At the DFT-PBEsol level, rhombohedral Rb₂InBiBr₆ (R3) shows a volume of the unit cell (hexagonal axes) of 1163 Å³, a number of atoms in the cell of 30 and a volume per atom of 38.75 Å³. At the r2SCAN+U level, orthorhombic Li₃Ni₅FeO₉ (Imm2) shows a volume of the unit cell of 313.6 Å³ and a number of atoms in the cell of 36. At the DFT-r2SCAN level, tetragonal Ca₃Sb (P4/nmm) shows a unit cell volume of 2780 Å³ and a number of atoms in the cell of 80. At the GFN1-xTB (tight binding) level, TiW2MoS8 (Pmm2) shows a cell volume of 205.5 Å³ and a number of formula units Z of 1. According to DFT-r2SCAN, KSrGeNbO6 (F-43m) has a unit cell volume (Z = 4) of 471.2 Å³. At the N12 level, tetragonal HfNi₂Si₂ (I4/mmm) shows a unit cell volume of 132.3 Å³ and a number of formula units Z of 2. At the DFT-r2SCAN level, tetragonal LaRh₂PtB (P4/mmm) shows a volume of the unit cell of 79.44 Å³ and a number of formula units Z of 1. At the DFT-r2SCAN level, cubic Mn₃Co₄Ga (Im3̄m) shows a unit-cell volume (Z = 2) of 183.2 Å³. At the DFT-PBE level, orthorhombic TaNbP₂ (Imm2) shows a volume of the conventional unit cell of 127.6 Å³ and a number of atoms in the cell of 8. According to MACE-MPA-0 (machine-learned potential), orthorhombic Ni₂GeSi (Pmn2₁) has a volume of the conventional unit cell (8 atoms) of 102.8 Å³. At the DFT-r2SCAN level, Ba2HfZrP4 (P2/m) shows a unit cell volume of 198.4 Å³, a number of formula units Z of 1 and a volume per atom of 24.80 Å³. According to vdW-DF2, honeycomb sodium iridate has a volume of the conventional unit cell (Z = 4) of 291.1 Å³. According to DFT (LDA), rhombohedral SnPbO₃ (R3̄) has a volume of the unit cell (hexagonal axes) of 475.3 Å³, a number of atoms in the cell of 30 and a volume per atom of 15.84 Å³. According to DFT-PBEsol, In2Ga4As3Sb3 (P31m) has a volume of the conventional unit cell of 328.2 Å³, a number of atoms in the cell of 12 and a volume per atom of 27.35 Å³. According to DFT-r2SCAN, orthorhombic Zr₃Pt₂NiGe₃ (Imm2) has a unit cell volume (18 atoms) of 335.9 Å³. At the rVV10 level, InBi4Se7 (P-3m1) shows a conventional cell volume (12 atoms) of 353.3 Å³ and a volume per atom of 29.44 Å³.